a calculation of effective masses (r2SCAN on HSE06+D3's structure, without spin-orbit coupling) gives ZrSnS4 (space group P2/m) an absolute VBM offset between spin channels of 0.00 eV.

a calculation of effective masses (r2SCAN on HSE06's structure, without spin-orbit coupling) predicts that KSbO₂ (space group C2/c) has an absolute VBM offset between spin channels of 0.00 eV.

a calculation of effective masses (r2SCAN on HSE06's structure, without spin-orbit coupling) gives Sn₂CaBaO₆ (space group Pmc2₁) an absolute VBM offset between spin channels of 0.00 eV.

a calculation of effective masses (r2SCAN on HSE06's structure, without spin-orbit coupling) gives SnSr₃SeS₃ (space group Cm) an absolute VBM offset between spin channels of 0.00 eV and an average effective mass of the heavier carrier (r2SCAN) of 0.24 m_e.

r2SCAN+D4 predicts that β-gallium(II) sulfide has an absolute VBM offset between spin channels of 0.00 eV.

a calculation of effective masses (r2SCAN on HSE06+D3's structure, without spin-orbit coupling) predicts that cadmium tetraiodomercurate (space group C2/m) has an absolute VBM offset between spin channels of 0.00 eV.

a calculation of effective masses (r2SCAN on HSE06's structure, without spin-orbit coupling) predicts that perovskite cadmium metastannate has an absolute VBM offset between spin channels of 0.00 eV and an average effective mass of the heavier carrier (r2SCAN) of 2.55 m_e.